Computed values

At the LDA level, VSnSe₄ (C2/m) shows a total spin moment of 0.37 μB/formula unit.